Task: estimate the optB88-vdW result for In3NAs2 [Imm2].
Answer: unit-cell volume (Z = 2) 296.8 Å³

Task: estimate the DFT-r2SCAN result for MnN3Nb2 [P6322].
Answer: unit-cell volume 251.8 Å³ and number of atoms in the cell 24

Q: What does DFT-PBE give for GeSc2Te4 [I-4m2]?
A: The unit-cell volume (14 atoms) is 408.9 Å³.

Task: estimate the DFT-PBE result for Pd3Rh [Pm-3m].
Answer: unit-cell volume (4 atoms) 59.92 Å³

Q: What does DFT (LDA) give for Mo3Ta2 [Fmmm]?
A: The unit-cell volume (Z = 4) is 318.0 Å³.

Task: estimate the r2SCAN+rVV10 result for C11H14Ag2I3NS2 [P-1].
Answer: unit-cell volume (66 atoms) 891.7 Å³ and volume per atom 13.51 Å³

Q: What does DFT-r2SCAN give for InLi3P2 [I-42d]?
A: The unit-cell volume (Z = 4) is 433.2 Å³.

Task: estimate the r2SCAN+rVV10 result for Br8Pb3Rb2 [C2/m].
Answer: unit-cell volume (26 atoms) 1055 Å³

Q: What does r2SCAN+D3(BJ) give for Ba2Mg2SiGe [Pmc21]?
A: The unit-cell volume is 332.4 Å³ and the number of formula units Z is 2.

Q: What does r2SCAN+rVV10 give for Ba2Sr2GeTe2 [Fdd2]?
A: The unit-cell volume (Z = 8) is 2049 Å³.

Q: What does DFT-PBEsol give for AgBi2Pt [P-3m1]?
A: The unit-cell volume is 95.38 Å³, the number of formula units Z is 1 and the volume per atom is 23.84 Å³.

Task: estimate the DFT-PBEsol result for CaS2Sn [P4/mmm].
Answer: unit-cell volume (4 atoms) 92.52 Å³

Q: What does DFT-HSE06 give for PdPtScZn [I-4m2]?
A: The unit-cell volume is 125.8 Å³ and the number of atoms in the cell is 8.

Q: What does MACE-MPA-0 (machine-learned potential) give for NiRu2Si6 [Immm]?
A: The unit-cell volume is 258.8 Å³, the number of atoms in the cell is 18 and the volume per atom is 14.38 Å³.

Q: What does DFT-r2SCAN give for HfP4Sc3 [Cmmm]?
A: The unit-cell volume is 295.4 Å³ and the number of atoms in the cell is 16.

Task: estimate the DFT-PBEsol result for PbSe2Sr [R-3m].
Answer: unit-cell volume (hexagonal axes, 12 atoms) 350.9 Å³